DFT results

r2SCAN predicts that Ba₄GaTaO₈ [Cmmm, No. 65] has a mh* (∥ c) of 1.6 m_e, a hole effective mass along the a axis of 1.7 m_e and a hole effective mass along the b axis of 11 m_e.